Calculated properties

Cu2InSn (Amm2)
functional: r²SCAN
field gradient Vzz (In): -4.19 ×10²¹ V/m²
field gradient's asymmetry (In): 0.49
quadrupole coupling size (In): 78.3 MHz
highest NQR line (In): 12.8 MHz
field gradient Vzz (Sn): 5.21 ×10²¹ V/m²
field gradient's asymmetry (Sn): 0.67

Cs₃Ca₂PbF₉ (#164)
functional: r²SCAN
field gradient Vzz (Ca): 0.185 ×10²¹ V/m²
field gradient's asymmetry (Ca): 0.00
quadrupole coupling size (Ca): 0.182 MHz
highest NQR line (Ca): 0.039 MHz
field gradient Vzz (Pb): -1.65 ×10²¹ V/m²
field gradient's asymmetry (Pb): 0.00